Simulation summary

Within r2SCAN, a-Zn0.59Ga0.27In0.14O1.2 (remark: a learned potential made the glass) is found to have a static dielectric constant of 14.228.
Within r²SCAN+rVV10, Im-3m Mo(100) on Fm-3m NaCl(100) is found to have a shortest distance across of 2.76 Å and an interface dipole of 2.15 eV.